Simulation summary

r2SCAN meta-GGA run on Ag3Bi3AlS8 (silver bismuth aluminum sulfide) in No. 166 finished: unscreened Drude plasma frequency ħω_p = 2.56 eV, lowest unscreened intraband plasma energy over electric-field directions = 2.23 eV, lowest plasmon energy = 17.17 eV, solar energy absorption of an opaque layer = 63 %, luminous transmittance T_lum for a 10 nm thin film = 34 %, energy width ΔE of the hyperbolic window = 0.00 eV
DD-RSH-CAM run on GaAl7N8 in Cm, N on Ga's site finished: (2+/+) charge transition level above the VBM = 1.75 eV, (2+/+) charge transition level below the CBM = 4.30 eV, (+/0) charge transition level above the VBM = 2.92 eV, (+/0) charge transition level below the CBM = 3.13 eV, (0/-) charge transition level above the VBM = 3.30 eV, (0/-) charge transition level below the CBM = 2.75 eV
r2SCAN+D4 run on GdC2 (gadolinium carbide) in No. 139 finished: atomic volume = 14.3 A^3/atom
r2SCAN meta-GGA run on intermetallic La4Ru2Rh in No. 43 finished: Fermi-level DOS projected onto La 5d orbitals (per eV per La atom) = 0.68, Fermi-level DOS projected onto La 4f orbitals (per eV per La atom) = 0.059, Fermi-level DOS projected onto Ru 4d orbitals (per eV per Ru atom) = 0.41, Fermi-level DOS projected onto Rh 4d orbitals (per eV per Rh atom) = 0.23
HSE06 hybrid DFT run on RbLi2LaCl6 in R-3 finished: electron effective mass m* = 1.93 m0
r2SCAN meta-GGA run on Co3Ni2Cu8 in R-3m finished: bulk modulus B = 181 GPa
r2SCAN+rVV10 run on CsGaSe2-mC64 in C2/c finished: shear modulus = 13.3 GPa, Young's modulus E = 34.4 GPa, Poisson ratio (ν) = 0.29, mass per unit volume = 4.75 g cm⁻³, bulk modulus (K) = 27.7 GPa, elastic anisotropy (universal index) = 0.79
HSE06 hybrid DFT run on Ba3Ga2Se6 (barium gallium selenide) in No. 15 finished: calculated bandgap = 2.93 eV
r2SCAN+rVV10 run on Pd(111)/CaMg2N2(0001) stack (remark: this method failed a lab check: work of separation) finished: work of separation = 1.79 J/m²
r2SCAN with HSE06 band edges run on Zn4V2O9 (zinc vanadium oxide) in No. 4, H_i center finished: (+/0) charge transition level above the VBM = 3.01 eV, (+/0) charge transition level below the CBM = 0.98 eV
HSE06 hybrid DFT run on amorphous Si2N2O, vanadium replacing Si, average over sites (remark: this method missed its lab check in oxides; a learned potential made the glass; only 2 of 6 sites gave a value) finished: E_vert(0→+1) referenced to the valence band maximum = 0.28 eV, vertical transition level (0 → +1), depth below the conduction band minimum = 4.59 eV
r2SCAN meta-GGA run on Mg3Ir4Ga4 in Immm finished: ω_p = 4.04 eV, RMS Fermi velocity = 5.53 ×10⁵ m/s, ρ·λ = 17.5 ×10⁻¹⁶ Ω m², min. plasma freq. = 3.57 eV, maximum Drude plasma frequency = 4.28 eV, ρ_0λ along the best axis = 15.6 ×10⁻¹⁶ Ω m²
r2SCAN+U run on Ca3NiMnO6 (calcium nickel manganese oxide) in No. 167, T = 600 K finished: frequency below which phonons contribute 50% of κ_L in 100 nm grains = 94 cm⁻¹, frequency below which phonons contribute 90% of κ_L in 100 nm grains = 326 cm⁻¹
r2SCAN meta-GGA run on BaZn2 in C2/c finished: rms atomic displacement of barium per Cartesian direction at 298 K = 0.143 Å, rms atomic displacement of zinc per Cartesian direction at 298 K = 0.149 Å
r2SCAN+rVV10 run on CsRbBrCl in F-43m finished: nearest-neighbour Cs–Br distance = 3.55 Å, nearest-neighbour Cs–Cl distance = 3.55 Å, nearest-neighbour Rb–Br distance = 3.55 Å
r2SCAN meta-GGA run on NASICON-type SrZr4(PO4)6, Zr 3d core-level photoemission, reference: zirconium, in space group 194 finished: binding energy below the valence band edge = 180.33 eV, shift in binding energy = 1.53 eV, core-level binding energy shift due to initial-state effects = -1.17 eV, core-hole screening contribution to the binding energy shift = 2.70 eV
HSE06 hybrid DFT run on ordered In0.25Ga0.75P0.25Sb0.75 in No. 25, keeping the InAl3PSb3 lattice finished: calculated lowest direct band-gap energy E_dir = 0.522 eV
HSE06 hybrid DFT run on hodgkinsonite (Zn2MnSiO4(OH)2) finished: largest unsigned sphere-projected magnetic moment among manganese sites = 4.28 Bohr magnetons
r2SCAN meta-GGA run on Nb2B2C in P-6m2 finished: shear modulus = 193 GPa, Young's modulus E = 477 GPa
r2SCAN+rVV10 with HSE06 band edges run on AgScSe2(10-14)/AgLaOS(103) junction finished: VBO (film relative to the substrate) = 0.82 eV, CBO (film relative to the substrate) = -0.22 eV
r2SCAN meta-GGA run on ordered Hf0.25Zr0.75C in No. 221 finished: λ = 0.184, electron mean free path λ (300 K) = 21.04 nm
r2SCAN meta-GGA run on HfFe6Ge6 (hafnium iron germanide) in No. 191 finished: imaginary part of the interband dielectric function at 0.5 eV = 71, imaginary part of the interband dielectric function at 0.75 eV = 51, imaginary part of the interband dielectric function at 1 eV = 44, imaginary part of the interband dielectric function at 1.25 eV = 32, imaginary part of the interband dielectric function at 1.5 eV = 25, imaginary part of the interband dielectric function at 2 eV = 25
SG4 run on WMoS2Se2 in R3m (remark: doubtful: it includes the strain energy of another functional's geometry) finished: formation enthalpy = -0.78 eV atom⁻¹
r2SCAN meta-GGA run on Zr2MnIr2CuAl2 in P-4m2 finished: bulk modulus B = 166 GPa